First-principles data

We ran r²SCAN on Sr2MgIrO6 (space group Fm-3m, cubic) and found that its nearest neighbours (Ir–O) is 1.92 Å, its nearest neighbours (Mg–O) is 2.02 Å and its nearest neighbours (Sr–O) is 2.79 Å.
We ran r²SCAN on Mn2Zn5 (space group C2/c, monoclinic) and found that its plasma frequency is 3.08 eV, its rms Fermi velocity is 3.65 ×10⁵ m/s, its resistivity times mean free path is 20.6 ×10⁻¹⁶ Ω m², its lowest plasma frequency is 2.82 eV, its highest plasma frequency is 3.43 eV and its resistivity times mean free path along best axis is 17.7 ×10⁻¹⁶ Ω m².
We ran r²SCAN on LaIrIn4Ga (space group P4/mmm, tetragonal) and found that its interband ε2 (0.5 eV) is 49, its interband ε2 (0.75 eV) is 39, its interband ε2 (1 eV) is 31, its interband ε2 (1.25 eV) is 28, its interband ε2 (1.5 eV) is 24 and its interband ε2 (2 eV) is 24.
We ran HSE06 on Al4GaN3As2 (space group P1, triclinic) and found that its volume is 14 Å³ per atom.
We ran r2SCAN+rVV10 on La2NiCuBi4 (space group P-4m2, tetragonal) and found that its formation energy is -0.6 eV per atom.
We ran r2SCAN+rVV10 on FeSe (space group P4/nmm, tetragonal) and found that its layer spacing in the crystal is 5.50 Å and its shortest contact between layers is 3.76 Å.
When HfCoSn (space group P-62m) is calculated with r²SCAN, the elastic constant (C11) is 254 GPa, the elastic constant (C12) is 85.2 GPa, the elastic constant (C13) is 120 GPa, the elastic constant (C33) is 187 GPa and the elastic constant (C44) is 112 GPa.
When the (010) surface of AgCuAl (space group P21/m) (11.0 Å film) is calculated with optPBE-vdW (remark: doubtful), the work function is 4.8 eV.
We ran r²SCAN on FeGa2Se2S2 (space group C2, monoclinic) and found that its electron mass (along b) is 1.9 m_e, its electron mass (at 4° from c) is 2.9 m_e and its electron mass (at 4° from the normal to the bc plane) is 5.9 m_e.
We ran r²SCAN on LaS2 (space group Pnma) (at 600 K) and found that its median free path (heat carriers) is 9.9 nm, its median speed (heat carriers) is 2.6 km/s and its median lifetime (heat carriers) is 4.0 ps.
We ran r²SCAN on DyRuGa3 (space group Pm-3m) and found that its bulk modulus is 123 GPa.
We ran HSE06 + SOC on electron carriers in GaF3 (space group Cmcm, orthorhombic) and found that its Seebeck coefficient at 300 K (doping 1e+18 per cm³) is -405 μV/K, its Seebeck coefficient at 300 K (doping 1e+19 per cm³) is -214 μV/K and its Seebeck coefficient at 300 K (doping 1e+20 per cm³) is -69 μV/K.